1. K₂TeS₄ [C2/m]: r2SCAN+rVV10 unit-cell volume 369.3 Å³, number of formula units Z 2, volume per atom 26.38 Å³